DFT results

Task: estimate the DFT (r2SCAN) result for Sr2Ca6IrPd in Fm-3m.
Answer: bulk modulus B 28 GPa

Task: estimate the DFT (r2SCAN) result for Ba2PdCu3 in Fmmm.
Answer: palladium electric field gradient (V_zz) 7.51 ×10²¹ V/m², asymmetry parameter of the electric field gradient at Pd 0.03, Pd NQCC (absolute value) 120 MHz and maximum palladium nuclear quadrupole resonance (NQR) frequency 35.9 MHz

Q: What does r²SCAN+rVV10 give for Ta2PtS6 in Cc?
A: The density ρ is 6.79 g cm⁻³, the energy above the lowest-energy combination of other phases is 21 meV per atom, the cohesive energy is 5.56 eV per atom and the DOS at E_F is 0.09 per eV per atom.

Task: estimate the rigid-ion Morse (force field) result for GeSi2O6 in C222 (-1.6% biaxial strain in the (001) plane).
Answer: strain-induced change in total energy 3.159 meV per atom and direction-averaged in-plane stress σ_ip (positive for tension) -2.138 GPa

Q: What does r²SCAN+U+rVV10 give for Cs3Ag2MnCl8 in P-3m1?
A: The cell volume per atom is 30.5 Å³/atom.

Task: estimate the r²SCAN with HSE06 band edges result for ScAl3 on AlGaN2(0001) (remark: this method failed its lab check).
Answer: n-type SBH 1.09 eV and p-type SBH 3.09 eV

In the lab, BaCdGeSe4 (orthorhombic) shows a band gap of 1.77 eV.
Q: What does hybrid DFT (HSE06) give for BaCdGeSe4 in Ama2?
A: The calculated direct band gap is 2.50 eV and the calculated electronic band gap E_g with SOC included is 2.44 eV.

Q: What does r²SCAN+U give for FeOF in Pnma (at 600 K)?
A: The third-order force as a percentage of the second-order force for classical thermal displacements is 25, the Γ_4ph as a percentage of Γ_total for heat-carrying phonons is 15 and the 100 × κ_C/(κ_P + κ_C) is 16.

Q: What does DFT (r2SCAN) give for Ge2C in I-4m2?
A: The cell volume per atom is 15.1 Å³/atom.

Q: What does r²SCAN+rVV10 give for C3H12B5NO10 in P-1?
A: The energy above hull (E_hull) is 64 meV per atom, the cohesive energy is 5.10 eV per atom and the density ρ is 1.73 g cm⁻³.

Task: estimate the r²SCAN+rVV10 result for amorphous Te0.53Ge0.34Se0.13 (remark: a learned potential made the glass).
Answer: density ρ 5.24 g cm⁻³

Q: What does DFT (r2SCAN) give for HfCrZn4 in F-43m?
A: The electronic density of states N(E_F) with SO coupling is 0.64 per eV per atom and the E_coh (SOC) is 2.70 eV per atom.

Task: estimate the r²SCAN+rVV10 result for a tetragonal Mo5Ge3(100)/tetragonal Zr3GeO8(001) junction.
Answer: shortest interfacial contact distance 2.04 angstrom and interfacial dipole energy -0.27 eV

Q: What does GAM give for a Pd substitutional on Ni (PdNi) (next to 3 Al, 1 Cu, 3 Ni and 4 Ti) in Ti2Ni3CuAl2 in P3m1 (1 in 12)?
A: The mean density of states in a window of roughly ±0.4 eV centred on E_F is 0.720 states/eV per atom.

Q: What does DFT (r2SCAN) give for a Hf substitutional on Zr (HfZr) (14-fold site) in Zr3GeN in Cmcm (1 in 18)?
A: The energy of substitution is 0.12 eV.

Task: estimate the DFT (r2SCAN) result for TiSi in Cmcm.
Answer: Re(ε) at 633 nm 1.4 and imaginary dielectric function ε_2(633 nm) 17